Simulation summary

crystal & symmetry & functional & reflectance at a wavelength of 450 nm [%] & reflectance at a wavelength of 550 nm [%] & reflectance at a wavelength of 633 nm [%] & reflectance at a wavelength of 650 nm [%] \\
\hline
RuIr$_4$Ga$_5$ & P4/mmm, #123 & r²SCAN & 42 & 44 & 48 & 49 \\
Ca$_8$AgIn$_2$ & C2/m, #12 & r²SCAN & 55 & 55 & 59 & 61 \\
YPdAu2 & Pmmn & r²SCAN & 45 & 46 & 49 & 51 \\
ScVRu$_2$ & P4/mmm, #123 & r²SCAN & 63 & 62 & 60 & 59 \\
Sr$_5$Ga$_5$Bi & P$\bar{6}$m2, #187 & r²SCAN & 53 & 50 & 57 & 57 \\
LaY2AcSe4 & P2/m & r²SCAN+rVV10 & 12 & 47 & 63 & 66 \\
Y$_2$Ga$_2$Sn & Cmmm, #65 & r²SCAN & 49 & 49 & 52 & 52 \\
GdNiO$_3$ & R$\bar{3}$c, #167 & r²SCAN+U & 11 & 18 & 23 & 23 \\
Sr$_2$Ir$_4$Sn$_3$Bi & P$\bar{4}$m2, #115 & r²SCAN & 40 & 52 & 59 & 61 \\
BaIrZn$_3$ & Imma, #74 & r²SCAN & 35 & 38 & 36 & 35 \\
Ba2Pt8As & Amm2 & r²SCAN & 53 & 57 & 59 & 59 \\
BaGaGe & P$\bar{6}$m2, #187 & r²SCAN & 34 & 44 & 39 & 37 \\
TiFe$_6$Sn$_6$ & P6/mmm, #191 & r²SCAN & 50 & 52 & 59 & 58 \\
Y8C4O3 & C2/m & r²SCAN & 26 & 31 & 34 & 35 \\
Sc$_3$NSe & Cmcm, #63 & r²SCAN & 30 & 37 & 46 & 47 \\
Ca$_4$Pd$_2$Pt & R$\bar{3}$m, #166 & r²SCAN & 53 & 60 & 58 & 57 \\